Within GGA-PBE, rock-salt CaS in Fm-3m is found to have an ε(0) of 12. Measurements on it find a static permittivity of 9.3.